- O₁₂S₃TiZn (R3c), negative charge carriers (e⁻): HSE06 with spin–orbit coupling (S²σ/τ)_max at T = 300 K 10 ×10¹⁰ W/(m K² s), (S²σ/τ)_max at T = 600 K 8.9 ×10¹⁰ W/(m K² s), (S²σ/τ)_max at T = 900 K 7.5 ×10¹⁰ W/(m K² s)
- ordered SnAs₀.₇₅P₀.₂₅ (Pm-3m): rev-vdW-DF2 (remark: doubtful) D(E) averaged from about 0.2 eV below to about 0.2 eV above E_F 0.294 states/eV per atom
- a-TiO (atomic ratio Ti:O = 33.3:66.7), C_O, site-averaged: r2SCAN (remark: the same calculation in HSE06 failed its lab check; a learned potential made the glass) double donor level (+2/+1) above E_v 2.53 eV, donor level (+1/0) above E_v 2.39 eV, acceptor level (0/-1) above E_v 3.05 eV, double acceptor level (-1/-2) above E_v 2.33 eV, transition level (+2/0) above E_v 2.46 eV, transition level (0/-2) above E_v 2.69 eV
- Cmcm NiB(110) on Fd-3m Y2Ti2O7(110): r2SCAN+rVV10 (remark: this method failed a lab check: work of separation) interface separation energy 1.27 J/m2
- Er₅Al intermetallic (C2/m): r2SCAN+rVV10 atomic volume 28 Å³/atom
- magnesium lead sulfide MgPb₃S₄ (C2/m): r2SCAN minimum optical phonon frequency ω_min at the Γ point (imaginary modes negative) 47.54 cm^-1, ⟨ε_∞⟩ 10.22, polarization-averaged long-wavelength refractive index 3.197
- Fe₃RhAl₄ intermetallic (I4/mmm): r2SCAN atomic volume 13 Å³/atom
- chalcopyrite copper indium telluride, substitutional vanadium on the copper site: r2SCAN+rVV10 with HSE06 band edges double donor level (+2/+1) above E_v 0.03 eV, double donor level (+2/+1) below E_c 1.00 eV, donor level (+1/0) above E_v 0.92 eV, donor level (+1/0) below E_c 0.10 eV
- Nb3NiAl3Ge2 (P-62m): r2SCAN N_4d(E_F) of Nb in states/(eV·Nb atom) 0.60, N_3d(E_F) of Ni in states/(eV·Ni atom) 0.17, N_3p(E_F) of Al in states/(eV·Al atom) 0.077, N_4s(E_F) of Ge in states/(eV·Ge atom) 0.003, N_4p(E_F) of Ge in states/(eV·Ge atom) 0.025
- barium bismuth gallium oxide Ba₂BiGaO₆ (Fm-3m): r2SCAN shear elastic modulus 81 GPa, elastic modulus 203 GPa
- C₁₀H₉BrRu (P2₁/m): r2SCAN+rVV10 shifted to the HSE06 gap zero-frequency electronic refractive index 1.89, optical permittivity ε_opt 3.56, refractive index at 589 nm 1.92, birefringence Δn at long wavelengths 0.240, birefringence at 589 nm 0.280, Abbe number 33
- tin lead silicide Sn₂PbSi₅ (Cm): LAK enthalpy of mixing ΔH_mix from the Cm end members Sn₃Si₅ and Pb₃Si₅ 6.070 meV atom⁻¹
- Rb2TeSe (Pnma): r2SCAN+rVV10 E_above_hull 0.0 meV atom⁻¹, energy of cohesion 2.80 eV per atom, density 4.19 g cm⁻³, heat of formation with spin-orbit effects included -1.080 eV per atom
- Hf2Pd (I4/mmm), (001) surface, ending in half a plane of Pd over Hf: r2SCAN average surface stress (f_xx + f_yy)/2 (positive in tension) 1.2 N/m
- zirconia (C2/m): r2SCAN number of 4d electrons per zirconium atom in filled states 1.7, centre of gravity of the occupied Zr 4d states with respect to the top of the valence band -2.61 eV, number of 2p electrons per oxygen atom in filled states 4.9, centre of gravity of the occupied O 2p states with respect to the top of the valence band -1.71 eV
- ScTi₂Sn intermetallic (Cmcm): r2SCAN+rVV10, for its lowest face surface energy 1.02 J/m2, work function Φ 3.32 eV